First-principles data

r2SCAN + spin-orbit coupling gives free holes in trigonal K2PtC2 in P-3m1 (remark: The undoped crystal's own electrons and holes change the coefficient by 10 μV/K or more up to 10¹⁸ per cm³ at 600 K and up to 10¹⁹ at 900 K, and the second set's often at heavier doping and lower temperature too. Those values hang on the gap, and on giving electrons and holes the same relaxation time. r2SCAN usually makes a gap too narrow. HSE06 gives these bands a gap of 1.32 eV) a maximum S²σ/τ at 300 K of 70 ×10¹⁰ W/(m K² s), a maximum S²σ/τ at 600 K of 99 ×10¹⁰ W/(m K² s) and a maximum S²σ/τ at 900 K of 120 ×10¹⁰ W/(m K² s). r2SCAN+rVV10 predicts that TiO2(112) (I4_1/amd) on a tetragonal ZnGeP2(100) substrate has an ideal work of separation (W_sep) of 0.67 J m⁻², a d_min (film–substrate) of 2.00 Å and a dipole-induced potential shift at the interface of 0.63 eV.